First-principles data

According to DFT (PBEsol), NbTe4 (space group P4/mcc, no. 124) has a unit-cell volume of 286.8 Å³ and a number of atoms in the cell of 10.
At the r2SCAN+rVV10 level, AmCsScSe5 (space group Cmcm, no. 63) shows a unit-cell volume of 916.2 Å³, a number of formula units Z of 4 and a volume per atom of 28.63 Å³.
At the RPBE level, AuNi2O4Sb (space group P2/m, no. 10) shows a unit-cell volume (Z = 1) of 109.6 Å³.
According to PET-OMat-S (machine-learned potential), As2Cd (space group I4_122, no. 98) has a unit-cell volume of 319.6 Å³ and a number of formula units Z of 4.
According to r2SCAN meta-GGA, BrCsF (space group I4/mmm, no. 139) has a unit-cell volume of 370.4 Å³, a number of formula units Z of 4 and a volume per atom of 30.86 Å³.
According to r2SCAN+D3(BJ), HgS (space group P63/mmc) has a unit-cell volume (Z = 2) of 85.24 Å³ and a volume per atom of 21.31 Å³.
At the r2SCAN+rVV10 level, AuCs4I7 (space group C2/m, no. 12) shows a unit-cell volume of 1231 Å³ and a number of formula units Z of 2.
At the MACE-MPA-0 (machine-learned potential) level, InNPb2 (space group P6_3/mmc, no. 194) shows a unit-cell volume of 195.4 Å³ and a number of atoms in the cell of 8.
According to DFT (PBE), CuILuN (space group P3m1, no. 156) has a unit-cell volume (Z = 1) of 83.10 Å³ and a volume per atom of 20.77 Å³.
At the r2SCAN meta-GGA level, LaZn2AlSi (space group Imm2) shows a unit-cell volume (10 atoms) of 190.5 Å³.
According to DFT (PBE), BiSb5Tl6 (space group P-4m2, no. 115) has a unit-cell volume (12 atoms) of 478.3 Å³.
According to MACE-MPA-0 (machine-learned potential), GaInSe2 (space group C2/c, no. 15) has a unit-cell volume of 452.7 Å³ and a number of formula units Z of 4.
At the HSE06 hybrid DFT level, K2PtC2 (space group P-3m1) shows a unit-cell volume (Z = 1) of 120.8 Å³.
According to r2SCAN meta-GGA, K2NiF4-type F4FeK2 has a unit-cell volume (Z = 2) of 222.9 Å³.
According to r2SCAN meta-GGA, Cu2NiS4Sn (space group C2, no. 5) has a unit-cell volume (16 atoms) of 305.4 Å³.
At the DFT (PBE) level, HfTiZr2O8 (space group I-42m) shows a unit-cell volume of 269.3 Å³, a number of formula units Z of 2 and a volume per atom of 11.22 Å³.
According to r2SCAN meta-GGA, NbS8Ta3 (space group Immm, no. 71) has a unit-cell volume of 485.4 Å³ and a number of formula units Z of 2.
At the r2SCAN meta-GGA level, CoNSiY (space group P4/nmm, no. 129) shows a unit-cell volume of 107.8 Å³ and a number of atoms in the cell of 8.
At the AM05 level, double perovskite AgBr6Cs2Tl shows a unit-cell volume (Z = 4) of 1376 Å³.
According to DFT-LDA, CdI2-type HfS2 has a unit-cell volume of 61.89 Å³ and a number of formula units Z of 1.
According to r2SCAN meta-GGA, Ba3Cu2O6 (space group I4/mmm, no. 139) has a unit-cell volume (22 atoms) of 335.1 Å³.
According to r2SCAN+rVV10, InMo3Se3 (space group P6_3/m, no. 176) has a unit-cell volume of 307.0 Å³, a number of atoms in the cell of 14 and a volume per atom of 21.93 Å³.
At the PW91 level, HgNb2 (space group P63/mmc) shows a unit-cell volume (Z = 2) of 113.9 Å³.
At the PET-OMat-S (machine-learned potential) level, GeIrLa (space group P4/nmm, no. 129) shows a unit-cell volume (Z = 2) of 134.6 Å³.